Crystal, Space group, Case, Functional, Remark, Result
SiAs4Se8, F-43m, "As vacancy, in the growth that favours it most", r2SCAN+rVV10 with HSE06 band edges, further charges may be stable, energy of defect formation with the Fermi level at the gap centre 0.84 eV
GdSbSe, P4/nmm, -, HSE06, -, calculated bandgap energy 0.00 eV
ZrRh₂In₂, P3̄m1, -, r²SCAN, -, 4d-projected electron count per Zr site in the occupied bands 2.8; EF-referenced center of mass of the occupied Zr 4d partial DOS -2.61 eV; 4d-projected electron count per Rh site in the occupied bands 8.4; EF-referenced center of mass of the occupied Rh 4d partial DOS -2.50 eV; 5s-projected electron count per In site in the occupied bands 1.1; EF-referenced center of mass of the occupied In 5s partial DOS -6.06 eV
NiPtZn6, Fmmm, -, r²SCAN, -, nearest-neighbour Zn–Zn distance 2.57 angstrom; minimum Ni–Zn interatomic distance 2.61 angstrom; minimum Pt–Zn interatomic distance 2.63 angstrom
Sc₂GeO₄, Fd3̄m, at 8 GPa, PET-OMat-S (machine-learned potential), -, V/N 12.7 Å³/atom
SrPd2Ga3, P6/mmm, -, WC, -, mean density of states in a window of roughly ±0.2 eV centred on EF 0.566 states/eV per atom
Na3TlBi2Se6, C2/m, -, r2SCAN+rVV10, -, energy above hull (E_hull) 11 meV/atom; E_coh 3.04 eV atom⁻¹; theoretical density 6.22 g/cm^3; heat of formation with spin-orbit effects included -0.733 eV atom⁻¹
Hf₃CO₂, I4/mmm, -, HSE06, -, calculated bandgap energy 0.00 eV
CaPtPb, Pnma, -, r²SCAN, -, electronic density of states N(EF) with SO coupling 0.47 per eV per atom
Ce₂Ni₁₂P₇, P6̄, -, r²SCAN, -, volume magnetization μ0M 0.062 T; P(EF) 16 %
Nb4MoRu, P4/mmm, -, r²SCAN, -, elastic modulus c11 351 GPa; elastic modulus c12 168 GPa; elastic modulus c13 147 GPa; elastic modulus c33 338 GPa; elastic modulus c44 70.3 GPa; elastic modulus c66 65.8 GPa
Zr2InSb3, P-4m2, -, r²SCAN, -, electronic density of states N(EF) with SO coupling 0.35 per eV per atom
Heusler Ru₂MnSi, Fm3̄m, -, r²SCAN, -, CIE 1976 lightness 77; CIE a* 0.00; b* value 0.00; C* 0.00
ScAlF6, Fm-3m, -, r²SCAN, -, minimum Al–F interatomic distance 1.80 angstrom; minimum Sc–F interatomic distance 2.01 angstrom
K₃Co₂Cl₂F₅, Imm2, -, r2SCAN+U, -, max. atomic-sphere spin moment ms 2.61 μB; total energy of the lowest non-AM ordering minus that of the lowest AM ordering -27 meV per magnetic atom
(0001)-oriented TlZrTe₂ surface, P3̄m1, -, RPBE, -, H adsorption energy (RPBE) 0.61 eV